Calculations on NbV2Al [Fm-3m, No. 225] with r²SCAN yield a net magnetic moment of 0.00 μB/formula unit. Calculations on Ag2MgSn2Cl8 [C2] with r2SCAN+rVV10 yield a total spin moment of 0.00 μB per formula unit. With SCAN, we obtain for LiRuO2 [Fd-3m, No. 227] a magnetic moment of 1.0 μB per formula unit. Calculations on SnTe (stannous telluride) [P6_3mc, No. 186] with r2SCAN+rVV10 yield a total spin moment of 0.00 μB per formula unit. Calculations on Ni13CoIr2 [P4/mmm] with optB86b-vdW+SOC (remark: another spin order may be lower) yield a total magnetic moment of 8.38 μB/formula unit. With r²SCAN, we obtain for KMn3N [P4/mmm, No. 123] a net magnetic moment per formula unit of 4.16 μB. Calculations on Sr3PdGa2 [Pnma, No. 62] with r²SCAN yield a net moment of 0.22 μB per formula unit. With r2SCAN+U, we obtain for AgCuNiF6 [Pc, No. 7] a magnetic moment per formula unit of 0.00 μB.